Crystal & Space group & Method & Remark & Unit cell volume (9 atoms) [Å³] & Volume per atom [Å³] \\
\hline
BaFeRhO6 & P312 & BLYP & doubtful & 134.2 & 14.91 \\